Computed values

r2SCAN predicts that NaMnP [P4/nmm] has an isochoric heat capacity (50 K) of 14.7 J/(mol K), an isochoric heat capacity (100 K) of 41.4 J/(mol K), an isochoric heat capacity (200 K) of 63.0 J/(mol K), an isochoric heat capacity (298 K) of 69.0 J/(mol K), an isochoric heat capacity (600 K) of 73.2 J/(mol K) and an isochoric heat capacity (1000 K) of 74.4 J/(mol K).